{"compound": "Al12Pt6Sr", "space_group": "R-3m, #166", "method": "r²SCAN", "occupation n_5d per Pt atom": 9.0, "centre of gravity of the occupied Pt 5d states with respect to the Fermi energy [eV]": -4.72, "occupation n_3p per Al atom": 2.2, "centre of gravity of the occupied Al 3p states with respect to the Fermi energy [eV]": -4.22}
{"compound": "InRu6Ta5", "space_group": "P2/m, #10", "method": "r²SCAN", "occupation n_5p per In atom": 2.4, "centre of gravity of the occupied In 5p states with respect to the Fermi energy [eV]": -4.03}
{"compound": "In2PtIr", "space_group": "P4/mmm, #123", "method": "r²SCAN", "occupation n_5p per In atom": 2.1, "centre of gravity of the occupied In 5p states with respect to the Fermi energy [eV]": -4.79}
{"compound": "Rh2RuSc4", "space_group": "R-3m, #166", "method": "r²SCAN", "occupation n_3d per Sc atom": 1.8, "centre of gravity of the occupied Sc 3d states with respect to the Fermi energy [eV]": -2.00, "occupation n_4d per Ru atom": 7.7, "centre of gravity of the occupied Ru 4d states with respect to the Fermi energy [eV]": -1.89, "occupation n_4d per Rh atom": 8.5, "centre of gravity of the occupied Rh 4d states with respect to the Fermi energy [eV]": -2.66}
{"compound": "Ca2RhPt3Ge4", "space_group": "P-4m2", "method": "r²SCAN", "occupation n_4d per Rh atom": 8.4, "centre of gravity of the occupied Rh 4d states with respect to the Fermi energy [eV]": -2.92, "occupation n_5d per Pt atom": 9.0, "centre of gravity of the occupied Pt 5d states with respect to the Fermi energy [eV]": -4.13, "occupation n_4s per Ge atom": 1.5, "centre of gravity of the occupied Ge 4s states with respect to the Fermi energy [eV]": -9.26}
{"compound": "WCrLi4Po2O12", "space_group": "P1, #1", "method": "r²SCAN", "occupation n_2p per O atom": 4.9, "oxygen 2p band centre (filled states only, valence band top at zero) [eV]": -2.52}
{"compound": "gold(III) fluoride", "space_group": "P6_122, #178", "method": "r2SCAN+rVV10", "occupation n_5d per Au atom": 8.7, "gold 5d band centre (filled states only, valence band top at zero) [eV]": -2.79, "occupation n_2p per F atom": 5.5, "fluorine 2p band centre (filled states only, valence band top at zero) [eV]": -3.15}
{"compound": "Zn2Mg4Y", "space_group": "Cmmm, #65", "method": "r²SCAN", "occupation n_4d per Y atom": 2.7, "centre of gravity of the occupied Y 4d states with respect to the Fermi energy [eV]": -1.59, "occupation n_3d per Zn atom": 10, "centre of gravity of the occupied Zn 3d states with respect to the Fermi energy [eV]": -7.35}
{"compound": "Mg7Pd", "space_group": "R-3m", "method": "r²SCAN", "occupation n_4d per Pd atom": 9.7, "centre of gravity of the occupied Pd 4d states with respect to the Fermi energy [eV]": -3.10}
{"compound": "HfMn2Te4", "space_group": "C2/m, #12", "method": "r2SCAN+rVV10", "occupation n_3d per Mn atom": 5.4, "manganese 3d band centre (filled states only, valence band top at zero) [eV]": -3.39, "occupation n_5d per Hf atom": 2.9, "occupation n_5s per Te atom": 1.8, "tellurium 5s band centre (filled states only, valence band top at zero) [eV]": -11.34, "occupation n_5p per Te atom": 4.6}
{"compound": "CrIn2CaF6", "space_group": "Pmmn, #59", "method": "r2SCAN+U", "occupation n_2p per F atom": 5.7, "fluorine 2p band centre (filled states only, valence band top at zero) [eV]": -5.42}
{"compound": "Cr3Co2N", "space_group": "P4132", "method": "r²SCAN", "occupation n_3d per Cr atom": 4.9, "centre of gravity of the occupied Cr 3d states with respect to the Fermi energy [eV]": -2.35, "occupation n_3d per Co atom": 7.7, "centre of gravity of the occupied Co 3d states with respect to the Fermi energy [eV]": -2.52, "occupation n_2p per N atom": 4.2, "centre of gravity of the occupied N 2p states with respect to the Fermi energy [eV]": -5.88}